At the PBEsol+DMFT level, Ti4P5 in I4/m shows an electronic specific-heat coefficient γ of 8.136 mJ/(mol K²).

According to PBEsol+DMFT, the (110) surface of ScFeAl2 in P4/mmm (4.1 Å film) has an electronic specific-heat coefficient γ of 47.72 mJ/(mol K²).

According to PBEsol+DMFT, V6NO in R-3 (on the lattice of Ti6NO) has an electronic specific-heat coefficient γ of 43.280 mJ/(mol K²).

According to PBEsol+DMFT, VNiCoGa in F-43m (on the lattice of VIrCoGa) has an electronic specific-heat coefficient γ of 34.544 mJ/(mol K²).

At the PBEsol+DMFT level, CaMgCo4 in F-43m shows an electronic specific-heat coefficient γ of 124.50 mJ/(mol K²).

According to PBEsol+DMFT, ordered CoPdGe0.5Si0.5 in P4mm has an electronic specific-heat coefficient γ of 16.140 mJ/(mol K²).

At the PBEsol+DMFT level, the (100) surface of Zr2TiGa2 in P4/mbm (3.5 Å film) shows an electronic specific-heat coefficient γ of 51.05 mJ/(mol K²).

At the PBEsol+DMFT level, HfCo2BSi in I4mm shows an electronic specific-heat coefficient γ of 7.130 mJ/(mol K²).

At the PBEsol+DMFT level, Y3Co7Ni2 in R-3m shows an electronic specific-heat coefficient γ of 89.23 mJ/(mol K²).

According to PBEsol+DMFT, VPt8 in I4/mmm has an electronic specific-heat coefficient γ of 23.445 mJ/(mol K²).

At the PBEsol+DMFT level, Mn3Rh in P-4m2 (+3.6% shear strain between [001] and [110]) shows an electronic specific-heat coefficient γ of 55.04 mJ/(mol K²).

At the PBEsol+DMFT level, Nb2Au in P4/nmm shows an electronic specific-heat coefficient γ of 6.804 mJ/(mol K²).

At the PBEsol+DMFT level, the (001) surface of Co6Cu in C2/m (7.3 Å film) shows an electronic specific-heat coefficient γ of 177.80 mJ/(mol K²).

According to PBEsol+DMFT, MgTiGa2 in P4/mmm (on the lattice of MgZrGa2) has an electronic specific-heat coefficient γ of 5.160 mJ/(mol K²).

According to PBEsol+DMFT, the (11-20) surface of AgCu3Ni2Sn2 in R-3m (6.4 Å film) has an electronic specific-heat coefficient γ of 12.576 mJ/(mol K²).

At the PBEsol+DMFT level, Ba2RuSnO6 in P4/mmm shows an electronic specific-heat coefficient γ of 25.35 mJ/(mol K²).

According to PBEsol+DMFT, Sc2FeAl4Ge2 in I4/mmm has an electronic specific-heat coefficient γ of 10.458 mJ/(mol K²).

According to PBEsol+DMFT, Ti3SbO2 in P-3m1 has an electronic specific-heat coefficient γ of 18.522 mJ/(mol K²).

According to PBEsol+DMFT, Ta2V3Cr in R-3m has an electronic specific-heat coefficient γ of 6.816 mJ/(mol K²).

According to PBEsol+DMFT, CaCo2SiGe in I4mm has an electronic specific-heat coefficient γ of 5.770 mJ/(mol K²).

According to PBEsol+DMFT, ordered Zr0.5Ti0.5Ir3 in Fm-3m (+0.8% uniaxial strain along [001]) has an electronic specific-heat coefficient γ of 6.284 mJ/(mol K²).

According to PBEsol+DMFT, Fe2RuAl3 in P4/mmm has an electronic specific-heat coefficient γ of 30.684 mJ/(mol K²).

According to PBEsol+DMFT, Co3Tl2O8 in C2/m has an electronic specific-heat coefficient γ of 43.67 mJ/(mol K²).

According to PBEsol+DMFT, Mn2N in P63/mmc has an electronic specific-heat coefficient γ of 9.648 mJ/(mol K²).

At the PBEsol+DMFT level, Rh3Ni5 in Cmmm shows an electronic specific-heat coefficient γ of 56.600 mJ/(mol K²).

According to PBEsol+DMFT, Ta2Co in I4/mcm has an electronic specific-heat coefficient γ of 6.024 mJ/(mol K²).

According to PBEsol+DMFT, D019 Fe3Ga in P63/mmc (-2% biaxial strain in the (0001) plane) has an electronic specific-heat coefficient γ of 74.00 mJ/(mol K²).

According to PBEsol+DMFT, V4AlC2P in P-6m2 has an electronic specific-heat coefficient γ of 8.152 mJ/(mol K²).

According to PBEsol+DMFT, TiNbMoSi5 in P4/mmm has an electronic specific-heat coefficient γ of 15.912 mJ/(mol K²).

According to PBEsol+DMFT, MoSi2-type Ti2Zn has an electronic specific-heat coefficient γ of 8.715 mJ/(mol K²).

At the PBEsol+DMFT level, VMnIrRh in Pmmm (+1.5% biaxial strain in the (001) plane) shows an electronic specific-heat coefficient γ of 34.508 mJ/(mol K²).

According to PBEsol+DMFT, VW2CN2 in C2 (at 15 GPa) has an electronic specific-heat coefficient γ of 5.694 mJ/(mol K²).